DFT results

| Crystal | Symmetry | Functional | Remark | Result |
|---|---|---|---|---|
| Tl3Cu2O4 | C2/c | DFT-r2SCAN | - | energy above the convex hull 36 meV/atom; cohesive energy Ec 3.52 eV per atom; theoretical density 8.55 g/cm3; formation energy per atom including spin-orbit coupling -0.657 eV per atom |
| C14H8ClCuN4 | P2/c | r2SCAN+rVV10 | - | energy above the convex hull 221 meV/atom; cohesive energy Ec 5.41 eV per atom; theoretical density 1.96 g/cm3 |
| CrSnMoO6 | P42nm | r2SCAN+U | - | energy above the convex hull 15 meV/atom; theoretical density 6.03 g/cm3; formation energy per atom including spin-orbit coupling -2.078 eV per atom |
| RbSnSeS2 | P-1 | r2SCAN+rVV10 | - | energy above the convex hull 5 meV/atom; cohesive energy Ec 3.46 eV per atom; theoretical density 3.99 g/cm3; formation energy per atom including spin-orbit coupling -0.825 eV per atom |
| C11H11N3O | P-1 | r2SCAN+rVV10 | - | energy above the convex hull 191 meV/atom; cohesive energy Ec 5.02 eV per atom; theoretical density 1.40 g/cm3 |
| C15H12N4O4 | P-1 | r2SCAN+rVV10 | - | energy above the convex hull 197 meV/atom; cohesive energy Ec 5.24 eV per atom; theoretical density 1.63 g/cm3 |
| CuC32N8Cl16 | C2/m | r2SCAN+rVV10 | - | energy above the convex hull 150 meV/atom; cohesive energy Ec 5.44 eV per atom; theoretical density 2.25 g/cm3 |
| K2BiF5 | Pnma | DFT-r2SCAN | - | energy above the convex hull 0.0 meV/atom; cohesive energy Ec 3.89 eV per atom; theoretical density 4.56 g/cm3; formation energy per atom including spin-orbit coupling -2.770 eV per atom |
| RbUO2(NO3)3 | R-3c | DFT-r2SCAN | - | energy above the convex hull 0.0 meV/atom; cohesive energy Ec 4.53 eV per atom; theoretical density 3.72 g/cm3; formation energy per atom including spin-orbit coupling -1.291 eV per atom |
| LiCaP3O9 | P-1 | DFT-r2SCAN | - | energy above the convex hull 0.0 meV/atom; cohesive energy Ec 5.44 eV per atom; theoretical density 2.84 g/cm3 |
| C8H4Cu3N7 | C2/c | r2SCAN+rVV10 | - | energy above the convex hull 265 meV/atom; cohesive energy Ec 5.16 eV per atom; theoretical density 2.71 g/cm3 |
| InGaAlSb3 | Imm2 | r2SCAN+rVV10 | - | energy above the convex hull 13 meV/atom; cohesive energy Ec 3.17 eV per atom; theoretical density 5.21 g/cm3; formation energy per atom including spin-orbit coupling -0.202 eV per atom |
| Rb3K3PuBr8 | R-3m | r2SCAN+rVV10 | - | energy above the convex hull 29 meV/atom; cohesive energy Ec 3.31 eV per atom; theoretical density 3.52 g/cm3 |
| MnN2O2 | P21/m | r2SCAN+rVV10 | - | energy above the convex hull 96 meV/atom; cohesive energy Ec 4.92 eV per atom; theoretical density 2.47 g/cm3 |
| Tb2GeTaN5 | Cmc21 | DFT-r2SCAN | 4f levels left out | energy above the convex hull 0.0 meV/atom; theoretical density 9.75 g/cm3; formation energy per atom including spin-orbit coupling -1.313 eV per atom |
| TlUCl4 | C2/c | r2SCAN+U | - | energy above the convex hull 99 meV/atom; theoretical density 5.23 g/cm3 |
| RbKGeSe2S | C2/m | r2SCAN+rVV10 | - | energy above the convex hull 0.0 meV/atom; cohesive energy Ec 3.44 eV per atom; theoretical density 3.45 g/cm3 |
| Cs(NH3)NH2 | Pnma | DFT-r2SCAN | - | energy above the convex hull 15 meV/atom; cohesive energy Ec 3.12 eV per atom; theoretical density 2.84 g/cm3 |
| Cs3VO(CO3)(O2)2 | Cm | DFT-r2SCAN | - | energy above the convex hull 48 meV/atom; cohesive energy Ec 4.66 eV per atom; theoretical density 3.97 g/cm3 |
| Ti2Rh2SbAs | Pm | DFT-r2SCAN | - | energy above the convex hull 18 meV/atom; cohesive energy Ec 5.24 eV per atom; theoretical density 7.72 g/cm3; formation energy per atom including spin-orbit coupling -0.956 eV per atom |
| TlCrRuO6 | P312 | DFT-r2SCAN | - | energy above the convex hull 76 meV/atom; cohesive energy Ec 4.54 eV per atom; theoretical density 7.17 g/cm3; formation energy per atom including spin-orbit coupling -1.318 eV per atom |
| Ba2ZnAlF9 | Pnma | DFT-r2SCAN | - | energy above the convex hull 5 meV/atom; cohesive energy Ec 5.08 eV per atom; theoretical density 4.95 g/cm3 |
| Cs3MgF5 | I4/mcm | DFT-r2SCAN | - | energy above the convex hull 48 meV/atom; cohesive energy Ec 4.09 eV per atom; theoretical density 4.29 g/cm3 |
| Cs2Cd2Po2S | C2/m | r2SCAN+rVV10 | - | energy above the convex hull 4 meV/atom; cohesive energy Ec 2.64 eV per atom; theoretical density 5.81 g/cm3; formation energy per atom including spin-orbit coupling -0.850 eV per atom |